DFT results

GaInP2 [P3m1] by DFT-PBEsol → lowest Γ-point phonon frequency excluding acoustic modes (imaginary reported as negative) 59.87 cm-1, lattice thermal conductivity at 300 K, averaged over x, y and z 41.44 W m-1 K-1, κL perpendicular to c at 300 K 42.72 W m-1 K-1, lattice thermal conductivity κL along c at 300 K 38.88 W m-1 K-1, direction-averaged lattice contribution to the thermal conductivity at 300 K with every element isotopically pure 42.54 W m-1 K-1